Calculated properties

* TiMoN₂ (space group P4/mmm): DFT (PBEsol) volume of the conventional unit cell (Z = 1) 38.39 Å³
* ScCrBr₆ (space group P3̄1c): r2SCAN+U+rVV10 unit-cell volume (16 atoms) 455.7 Å³, volume per atom 28.48 Å³
* alpha-Ti (space group P63/mmc): DFT-LDA unit cell volume 32.23 Å³, number of atoms in the cell 2
* FeCo₄Pd (space group Cm): EAM (force field) conventional cell volume (12 atoms) 142.5 Å³
* SrPt2SnSi (space group P4/nmm): DFT (PBEsol) cell volume (Z = 2) 201.1 Å³
* In₄PAs₂Sb (space group P4̄2m): r2SCAN meta-GGA cell volume V 235.1 Å³, number of formula units Z 1
* Mg4PdRh (space group Cmmm): r2SCAN meta-GGA unit cell volume (Z = 2) 208.3 Å³
* Cs₂K₂CdAs₂ (space group R3̄m): DFT-LDA cell volume V (hexagonal axes) 828.2 Å³, number of atoms in the cell 21, volume per atom 39.44 Å³
* PtSi₂ (space group Fm3̄m): r2SCAN meta-GGA unit-cell volume 191.5 Å³, number of formula units Z 4
* AlAg (space group P4/mmm): PET-OMAD-S (machine-learned potential) unit cell volume 97.59 Å³, number of formula units Z 3
* ZrSnCl₆ (space group P3̄1m): optB88-vdW volume of the unit cell 239.4 Å³, number of atoms in the cell 8
* VRu2Ga (space group Fm-3m): SevenNet-l3i5 (machine-learned potential) cell volume V (16 atoms) 219.1 Å³, volume per atom 13.69 Å³
* Cd₂SnSiAs₄ (space group I4̄2m): DFT-LDA unit cell volume 403.0 Å³, number of formula units Z 2
* BiGaSeO6 (space group P312): r2SCAN meta-GGA unit cell volume 108.2 Å³, number of formula units Z 1
* thorium disilicide (space group I4/mmm): DFT-LDA conventional cell volume (6 atoms) 117.6 Å³, volume per atom 19.60 Å³
* Zr₂WSiO₈ (space group R3m): MACE-MPA-0 (machine-learned potential) unit cell volume (hexagonal axes, 36 atoms) 948.4 Å³
* Sc₂InAlN₄ (space group P2/m): DFT-LDA unit cell volume 85.05 Å³, number of formula units Z 1
* B2 TiZn: MACE-MPA-0 (machine-learned potential) unit-cell volume 30.93 Å³, number of formula units Z 1
* Cs₃AcTh₂Te₆ (space group C2/m): r2SCAN+rVV10 cell volume 995.8 Å³, number of formula units Z 2
* Ag2ZnRuO4 (space group P2/c): r2SCAN meta-GGA unit-cell volume (16 atoms) 202.7 Å³
* HfTiS4 (space group P-3m1): r2SCAN+D3(BJ) unit cell volume (6 atoms) 124.7 Å³
* TiCoNi₃Si₁₀ (space group R3m): DFT (PBE) unit cell volume (hexagonal axes, 45 atoms) 626.0 Å³
* TiWRu₂ (space group P4/mmm): DFT (PBE) unit-cell volume 59.31 Å³, number of atoms in the cell 4, volume per atom 14.83 Å³
* Cs₂FBr (space group R3̄m): vdW-DF-cx unit cell volume (hexagonal axes) 418.7 Å³, number of formula units Z 3